Computed values

- La2NCl2F [Ibam, #72]: r2SCAN E(VB) − E(VB−1) 0.04 eV
- Cmc21 K2Se3(110) on R-3m CaUO4(01-12): r2SCAN+rVV10 work of separation (WoS) 0.446 J m-2, shortest film–substrate distance 2.55 angstrom, interface dipole Δ -0.402 eV